DFT results

Task: estimate the DFT (PBEsol) result for Cd2Zn3Se4Te (Imm2).
Answer: frequency of the lowest Γ-point optical mode (negative values denote imaginary frequencies) 33.20 1/cm

Q: What does SevenNet-0 (machine-learned potential) give for 1T-PtTe<sub>2</sub> (under biaxial strain of -2.4% in the (0001) plane) (remark: without LO-TO splitting)?
A: The highest phonon wavenumber at q = 0 (without LO–TO splitting) is 126 1/cm.

Task: estimate the r2SCAN+rVV10 result for PdIn<sub>6</sub>Sb<sub>2</sub> (P-62m, hexagonal).
Answer: product of resistivity and electron mean free path along the least favourable axis 18.3 ×10⁻¹⁶ Ω m²

Q: What does r2SCAN+rVV10 give for HgInTeI (P3m1, trigonal)?
A: The ΔE<sub>hull</sub> is 23 meV per atom, the E<sub>coh</sub> is 2.21 eV/atom, the crystal density is 6.49 g/cc and the E<sub>form</sub> (SOC) is -0.371 eV/atom.

Q: What does r2SCAN+rVV10 give for a film of trigonal GeO<sub>2</sub>(10-10) on cubic Si(110)?
A: The d<sub>min</sub> (film–substrate) is 1.65 Å.

Q: What does r2SCAN+rVV10 give for AuLa6Te5 (C2/m, no. 12)?
A: The single-crystal elastic constant C11 is 94.2 GPa, the single-crystal elastic constant C12 is 31.6 GPa, the single-crystal elastic constant C13 is 47.9 GPa, the single-crystal elastic constant C22 is 95.0 GPa, the single-crystal elastic constant C23 is 46.7 GPa and the single-crystal elastic constant C33 is 77.9 GPa.

Q: What does r2SCAN+rVV10 give for a film of rhombohedral LaCuO<sub>2</sub>(01-12) on tetragonal Cu<sub>2</sub>CdGeSe<sub>4</sub>(001)?
A: The interface separation energy is 0.72 J/m^2, the d<sub>min</sub> (film–substrate) is 1.98 Å and the interface dipole (ID) is -0.89 eV.

Task: estimate the MACE-MPA-0 (machine-learned potential) result for Co<sub>4</sub>Al<sub>3</sub>Sn (P4/mmm, tetragonal).
Answer: bulk elastic modulus 179 GPa

Q: What does r2SCAN+rVV10 give for Au<sub>3</sub>TiTe<sub>4</sub> (P-43m, cubic)?
A: The single-crystal elastic constant C11 is 42.8 GPa, the single-crystal elastic constant C12 is 19.0 GPa and the single-crystal elastic constant C44 is 13.0 GPa.

Task: estimate the r2SCAN+U result for CoBO<sub>3</sub> (P-1, triclinic).
Answer: ratio of bulk modulus to shear modulus 2.37, longitudinal speed of sound 5.72 km s⁻¹, transverse sound velocity 2.97 km s⁻¹, mean sound speed 3.33 km s⁻¹, Debye temperature θ<sub>D</sub> 435 K and minimum lattice thermal conductivity 1.3 W/m-K

Q: What does r2SCAN+U give for VOF (C2, monoclinic)?
A: The volume per atom is 11.0 Å3/atom.

Task: estimate the HSE06+SOC result for positive charge carriers (holes) in CdSeO<sub>4</sub>·H<sub>2</sub>O (P2<sub>1</sub>/c, monoclinic).
Answer: Seebeck coefficient α for a doping density of 1e+18/cm³ at 300 K 631 uV/K, Seebeck coefficient α for a doping density of 1e+19/cm³ at 300 K 433 uV/K, Seebeck coefficient α for a doping density of 1e+20/cm³ at 300 K 239 uV/K and Seebeck coefficient α for a doping density of 1e+21/cm³ at 300 K 75 uV/K